DFT results

Within DFT (r2SCAN), GdPdSi (space group Pmmn) is found to have an E<sub>hull</sub> of 0.0 meV per atom, a cohesive energy (E<sub>coh</sub>) of 5.25 eV per atom, a DOS at E<sub>F</sub> of 0.32 per eV per atom, a bare electronic specific heat coefficient γ of 2.28 mJ/(mol K²) and a ρ<sub>calc</sub> of 8.44 g/cc.
BaMgPd (space group Pnma) was studied in DFT (r2SCAN), where its E<sub>hull</sub> equals 15 meV per atom, its cohesive energy (E<sub>coh</sub>) equals 3.10 eV per atom, its DOS at E<sub>F</sub> equals 0.42 per eV per atom, its bare electronic specific heat coefficient γ equals 2.97 mJ/(mol K²) and its ρ<sub>calc</sub> equals 5.35 g/cc.
tetragonal Ni<sub>4</sub>VS<sub>4</sub> (space group I-42m) was studied in PBEsol+DMFT, where its Sommerfeld parameter γ equals 56.043 mJ/(mol K²).
cubic InRh<sub>2</sub>Zn (space group Fm-3m) (lattice parameters set to FeRh<sub>2</sub>In values) was studied in PBEsol+DMFT, where its Sommerfeld parameter γ equals 3.580 mJ/(mol K²).
Within PBEsol+DMFT, CoNi4Ag3 (space group Cmm2) (on the lattice of CoNi4Cu3) is found to have a Sommerfeld parameter γ of 92.72 mJ/(mol K²).
monoclinic CuAgN<sub>2</sub> (space group C2/m) was studied in PBEsol+DMFT, where its Sommerfeld parameter γ equals 5.420 mJ/(mol K²).
hexagonal AuNiSe<sub>2</sub> (space group P6<sub>3</sub>/mmc) was studied in DFT (r2SCAN), where its E<sub>hull</sub> equals 20 meV per atom, its cohesive energy (E<sub>coh</sub>) equals 3.52 eV per atom, its DOS at E<sub>F</sub> equals 0.30 per eV per atom, its bare electronic specific heat coefficient γ equals 2.80 mJ/(mol K²), its ρ<sub>calc</sub> equals 8.40 g/cc and its ΔH<sub>f</sub> (incl. SOC) equals -0.228 eV per atom.
Within DFT (r2SCAN), hexagonal Ni<sub>6</sub>Ge<sub>2</sub>Si (space group P-62m) is found to have an E<sub>hull</sub> of 0.0 meV per atom, a cohesive energy (E<sub>coh</sub>) of 4.85 eV per atom, a DOS at E<sub>F</sub> of 0.26 per eV per atom, a bare electronic specific heat coefficient γ of 5.49 mJ/(mol K²) and a ρ<sub>calc</sub> of 8.40 g/cc.
Within DFT (r2SCAN), cubic CoFeMnV (space group F-43m) is found to have an E<sub>hull</sub> of 19 meV per atom, a cohesive energy (E<sub>coh</sub>) of 4.53 eV per atom, a DOS at E<sub>F</sub> of 0.30 per eV per atom, a bare electronic specific heat coefficient γ of 2.88 mJ/(mol K²) and a ρ<sub>calc</sub> of 7.43 g/cc.
monoclinic Ta<sub>4</sub>Cu<sub>2</sub>O<sub>11</sub> (space group C2/c) was studied in r²SCAN+U, harmonic, at constant volume, where its harmonic lattice specific heat at T = 298 K at the r²SCAN+U level equals 321 J/(mol K).
cubic RhRuHfMg (space group F-43m) was studied in DFT (r2SCAN), where its E<sub>hull</sub> equals 56 meV per atom, its cohesive energy (E<sub>coh</sub>) equals 5.61 eV per atom, its DOS at E<sub>F</sub> equals 0.55 per eV per atom, its bare electronic specific heat coefficient γ equals 5.20 mJ/(mol K²), its ρ<sub>calc</sub> equals 10.68 g/cc and its ΔH<sub>f</sub> (incl. SOC) equals -0.660 eV per atom.
Within first-order quasi-harmonic phonons in HSE06 (with r²SCAN's k-mesh correction), orthorhombic Rh<sub>2</sub>CaO<sub>4</sub> (space group Pnma) is found to have an α<sub>L</sub> (directional avg., 300 K, HSE06) of 6.73 10⁻⁶/K, a HSE06 average coefficient of linear thermal expansion between 300 and 1000 K of 8.2 10⁻⁶/K, a HSE06 Grüneisen parameter γ at 300 K of 1.42, an isochoric temperature derivative of pressure at 300 K from the HSE06 hybrid functional of 4.03 MPa/K, a Reuss bulk modulus B<sub>R</sub> at 300 K (HSE06) of 196.8 GPa and a constant-pressure heat capacity C<sub>p</sub> at 300 K (HSE06) of 130.2 J/(mol K).
Within r²SCAN, harmonic, at constant volume, orthorhombic BaGeN<sub>2</sub> (space group Pbca) is found to have a molar heat capacity at constant volume at 298 K (harmonic, r²SCAN) of 78.4 J/(mol K).
Within PBEsol+DMFT, tetragonal PtPdLa<sub>2</sub>Ge<sub>2</sub>N<sub>2</sub> (space group P-4m2) (+0.8% strain applied along the [110] axis) is found to have a Sommerfeld parameter γ of 6.888 mJ/(mol K²).
hexagonal SnAs (space group P6<sub>3</sub>/mmc) was studied in DFT (r2SCAN), where its entropy at 298.15 K equals 85.68 J/(mol K).
Within r²SCAN+U, harmonic, at constant volume, monoclinic MoLi<sub>4</sub>O<sub>5</sub> (space group Cc) is found to have a harmonic lattice specific heat at T = 298 K at the r²SCAN+U level of 183 J/(mol K).
TaRu2Ti (space group Fm-3m) was studied in DFT (PBEsol), where its lowest zone-centre optic mode frequency (negative when imaginary) equals 167.4 cm-1, its mean coefficient of linear thermal expansion at T = 300 K equals 7.199 10⁻⁶/K, its Grüneisen γ(300 K) equals 2.041, its constant-pressure heat capacity (Cp) at 300 K equals 97.72 J/(mol K) and its entropy at 298.15 K equals 132.64 J/(mol K).
trigonal Al<sub>3</sub>Cu<sub>2</sub> (space group P-3m1) was studied in DFT (r2SCAN), where its entropy at 298.15 K equals 137.10 J/(mol K).
Within DFT (r2SCAN), rhombohedral Zn<sub>3</sub>Sc<sub>4</sub>Ge (space group R-3m) is found to have an E<sub>hull</sub> of 67 meV per atom, a cohesive energy (E<sub>coh</sub>) of 3.56 eV per atom, a DOS at E<sub>F</sub> of 0.71 per eV per atom, a bare electronic specific heat coefficient γ of 13.44 mJ/(mol K²) and a ρ<sub>calc</sub> of 5.06 g/cc.
Within DFT (r2SCAN), rhombohedral CuPt<sub>2</sub>Mg<sub>4</sub> (space group R-3m) is found to have an E<sub>hull</sub> of 26 meV per atom, a cohesive energy (E<sub>coh</sub>) of 3.77 eV per atom, a DOS at E<sub>F</sub> of 0.35 per eV per atom, a bare electronic specific heat coefficient γ of 5.81 mJ/(mol K²), a ρ<sub>calc</sub> of 7.58 g/cc and a ΔH<sub>f</sub> (incl. SOC) of -0.585 eV per atom.
Ca3MnCo2Ru3P6 (space group F222) was studied in PBEsol+DMFT, where its Sommerfeld parameter γ equals 18.65 mJ/(mol K²).
CaCuAs (space group P63/mmc) was studied in DFT (r2SCAN), where its molar heat capacity at constant volume at 50 K equals 22.2 J/(mol K), its molar heat capacity at constant volume at 100 K equals 49.8 J/(mol K), its molar heat capacity at constant volume at 200 K equals 66.9 J/(mol K), its molar heat capacity at constant volume at 298 K equals 71.1 J/(mol K), its molar heat capacity at constant volume at 600 K equals 73.8 J/(mol K) and its molar heat capacity at constant volume at 1000 K equals 74.4 J/(mol K).
Within r²SCAN, harmonic, at constant volume, Hf2TaSi2 (space group P4/mbm) (element: Hf) is found to have a molar heat capacity at constant volume at 298 K (harmonic, r²SCAN) of 111.0 J/(mol K).
Within PBEsol+DMFT, tetragonal Al<sub>5</sub>PtRu<sub>4</sub> (space group P4/mmm) (lattice parameters set to Co<sub>4</sub>PtAl<sub>5</sub> values) is found to have a Sommerfeld parameter γ of 12.94 mJ/(mol K²).